DFT results

Crystal  Space group  Functional  Result
W5Ti2  #69  BLYP  unit cell volume (28 atoms) 469.4 Å³; volume per atom 16.76 Å³
Sc3TaO7  Cmmm  MACE-MPA-0+D3(BJ) (machine-learned potential)  unit cell volume (Z = 2) 260.3 Å³
AlCuV2  #123  AM05  unit cell volume (Z = 1) 51.26 Å³
PuAgLi2Cl8  #2  r²SCAN+U  unit cell volume 304.6 Å³; number of atoms in the cell 12; volume per atom 25.38 Å³
MoVTaC2  #160  PBE  unit cell volume (hexagonal axes, Z = 3) 173.7 Å³
Ba3Hf2Te7  I4/mmm  r²SCAN+D3(BJ)-ATM  unit cell volume (Z = 2) 882.7 Å³
ScZn2Ge  P4/mmm  PBEsol  unit cell volume 63.92 Å³; number of atoms in the cell 4
Ca10CuAg  I4/mmm  SOGGA11  unit cell volume (Z = 2) 990.3 Å³